compound	space group	theory	result
Ag5Al4	C2/m	DFT (r2SCAN)	cell volume V 295.6 Å³; number of formula units Z 2
o-FeLuO3	-	DFT (r2SCAN)	cell volume V 218.4 Å³; number of formula units Z 4
Ba3In4Sr2	P-3m1	r²SCAN+D3(BJ)-ATM	cell volume V (Z = 1) 335.3 Å³
double perovskite Ba2MgO6U	-	DFT (r2SCAN)	cell volume V 590.8 Å³; number of atoms in the cell 40
As4Ni2Pd2TiZr2	Pm	PET-OMat-S (machine-learned potential)	cell volume V (Z = 1) 185.9 Å³
PtGeSe	P213	DFT (r2SCAN)	cell volume V (Z = 4) 222.7 Å³
MgAg2	P63/mmc	EAM (force field)	cell volume V (Z = 4) 233.8 Å³
InNa3	Fm-3m	DFT (LDA)	cell volume V (16 atoms) 426.9 Å³